DFT results

We ran r2SCAN+rVV10 on the P4/nmm ZrSiS (001)/Pnma SrGd2O4 (001) interface and found that its closest atomic contact across the interface is 1.99 Å and its interface dipole potential step ΔV is 1.19 eV.
When the Pm-3m Cu3Au (100)/P4/nmm WO3 (001) interface is calculated with r2SCAN+rVV10, the closest atomic contact across the interface is 2.05 Å and the interface dipole potential step ΔV is -1.55 eV.
We ran r2SCAN+rVV10 on the R-3m PtTe (0001)/P6_3/mmc WS2 (0001) interface and found that its closest atomic contact across the interface is 3.41 Å and its interface dipole potential step ΔV is -0.03 eV.
When I4/mmm In(101) on P-43m Cu3NbSe4(110) is calculated with r2SCAN+rVV10, the closest atomic contact across the interface is 2.65 Å and the interface dipole potential step ΔV is 0.0824 eV.
We ran r2SCAN+rVV10 on Ima2 Sr2In2O5(100) on F-43m AlAs(110) and found that its closest atomic contact across the interface is 1.67 Å.
We ran r2SCAN+rVV10 on the P6_3/mmc Zr2InN (0001)/R-3m Bi2Te3 (0001) interface and found that its closest atomic contact across the interface is 2.76 Å.
When the I-43d Sc4C3 (100)/P4_32_12 ZnP2 (001) interface is calculated with r2SCAN+rVV10, the closest atomic contact across the interface is 1.75 Å.
When the I4_1/amd Sn (100)/Fm-3m BaO (100) interface is calculated with r2SCAN+rVV10, the closest atomic contact across the interface is 2.05 Å and the interface dipole potential step ΔV is 1.74 eV.
We ran r2SCAN+rVV10 on I4/mmm VNi3(112) on Fm-3m PbSe(111) and found that its closest atomic contact across the interface is 2.32 Å and its interface dipole potential step ΔV is 1.87 eV.
When the P2_12_12 Pd7Se4 (010)/Pm-3m LaPb3 (100) interface is calculated with r2SCAN+rVV10, the closest atomic contact across the interface is 2.63 Å.
We ran r2SCAN+rVV10 on the Fm-3m Au (100)/Pa-3 MgSe2 (100) interface and found that its closest atomic contact across the interface is 2.53 Å and its interface dipole potential step ΔV is 0.537 eV.
We ran r2SCAN+rVV10 on the R-3m B13C2 (0001)/Ibam SiSe2 (100) interface and found that its closest atomic contact across the interface is 2.00 Å.
When the Pnma NiSi (001)/Pnnm FeP2 (010) interface is calculated with r2SCAN+rVV10, the closest atomic contact across the interface is 2.27 Å and the interface dipole potential step ΔV is -0.61 eV.